tolbachite (CuCl2) in C2/m was studied in r2SCAN+D3(BJ) (remark: other calculations of this phase find no net moment), where its net moment per formula unit equals 1.00 μB.
Within r2SCAN+U, Bi2MnO6 in P312 is found to have a net moment per formula unit of 0.00 μB.
Within r²SCAN, MgSi2 in P4332 is found to have a net moment per formula unit of 0.00 μB.
Sc7Ti3B12N3Cl in P3m1 was studied in r²SCAN, where its net moment per formula unit equals 0.00 μB.
Within r²SCAN, Sr2Rh3Sn in R-3m is found to have a net moment per formula unit of 0.00 μB.
KLaTe4 in P4/nbm was studied in r2SCAN+rVV10, where its net moment per formula unit equals 0.00 μB.
Within r²SCAN, YMoMnSi2 in I-4m2 is found to have a net moment per formula unit of 2.79 μB.
GdPt2Si in Pnma was studied in r²SCAN, where its net moment per formula unit equals 7.18 μB.
Within r²SCAN, TiWSi in P-62m is found to have a net moment per formula unit of 0.00 μB.
Within rVV10, CoC2N2S2 in P-1 is found to have a net moment per formula unit of 0.00 μB.
Within r2SCAN+D3(BJ), Hf2ZrTiCl12 in P-31m (remark: doubtful: the k-mesh, or the interpolation on it, may be too coarse; another spin order may be lower) is found to have a net moment per formula unit of 0.67 μB.
Within HSE06, Er2SbSe in R-3m (remark: another spin order may be lower) is found to have a net moment per formula unit of 6.07 μB.
Within r2SCAN+U+rVV10, Cs3CoBr5 in I4/mcm is found to have a net moment per formula unit of 3.00 μB.
C14 ZrFe2 was studied in r²SCAN, where its net moment per formula unit equals 3.65 μB.
BiCuOSe in P4/nmm was studied in r²SCAN, where its net moment per formula unit equals 0.00 μB.
CaBeSbH in P3m1 was studied in HSE06, where its net moment per formula unit equals 0.00 μB.
Ba2MnAlN3 in P-1 was studied in r²SCAN, where its net moment per formula unit equals 5.00 μB.
Within r²SCAN, Mg2CuGa3 in P6_3/mmc is found to have a net moment per formula unit of 0.00 μB.
Within PBE, ZnB2O4 in I-4 is found to have a net moment per formula unit of 0.00 μB.
Within r²SCAN, Mn2Fe2IrPtAl2 in P-4m2 is found to have a net moment per formula unit of 0.1 μB.
Within r²SCAN, MgZnAl4S8 in F-43m is found to have a net moment per formula unit of 0.00 μB.
PbHfO3 in Pna2_1 was studied in PBE, where its net moment per formula unit equals 0.00 μB.
Within r2SCAN+rVV10, K4Te3S3 in P1 is found to have a net moment per formula unit of 0.00 μB.
Within optPBE-vdW, TiMoCo6 in Pmm2 (remark: other calculations of this phase find no net moment) is found to have a net moment per formula unit of 4.88 μB.